Calculated properties

## Pb3As4 [P-43m]
mBEEF results
calculated energy band gap: 0.00 eV

## YSiF7 [P2_1]
GW (G0W0 from r2SCAN) results
calculated energy band gap: 12.82 eV